DFT results

With r²SCAN, we obtain for AgAuZn5 (space group P4/mmm) a reflectivity at 450 nm of 79 %, a reflectivity at 550 nm of 83 %, a reflectivity at 633 nm of 81 % and a reflectivity at 650 nm of 80 %.

With r²SCAN, we obtain for Ba3Pt2Sn3 (space group Cmcm) a reflectivity at 450 nm of 41 %, a reflectivity at 550 nm of 41 %, a reflectivity at 633 nm of 42 % and a reflectivity at 650 nm of 42 %.

With r²SCAN, we obtain for Rh₃IrSn₄ (space group Pm) a reflectivity at 450 nm of 49 %, a reflectivity at 550 nm of 55 %, a reflectivity at 633 nm of 57 % and a reflectivity at 650 nm of 57 %.

With r²SCAN, we obtain for Sr₂Ca₅Sn₃N₂ (space group Cmmm) a reflectivity at 450 nm of 37 %, a reflectivity at 550 nm of 37 %, a reflectivity at 633 nm of 36 % and a reflectivity at 650 nm of 36 %.

Calculations on La2Zn15Al2 (space group R-3m) with r²SCAN yield a reflectivity at 450 nm of 70 %, a reflectivity at 550 nm of 70 %, a reflectivity at 633 nm of 67 % and a reflectivity at 650 nm of 67 %.

With r²SCAN, we obtain for TaAu3 (space group P-6m2) a reflectivity at 450 nm of 54 %, a reflectivity at 550 nm of 67 %, a reflectivity at 633 nm of 70 % and a reflectivity at 650 nm of 70 %.

With r²SCAN, we obtain for Y₂FeRh₂Ir₂B₄ (space group Fmmm) a reflectivity at 450 nm of 51 %, a reflectivity at 550 nm of 55 %, a reflectivity at 633 nm of 52 % and a reflectivity at 650 nm of 51 %.

Calculations on LaAuSi (space group P-6m2) with r²SCAN yield a reflectivity at 450 nm of 37 %, a reflectivity at 550 nm of 39 %, a reflectivity at 633 nm of 36 % and a reflectivity at 650 nm of 38 %.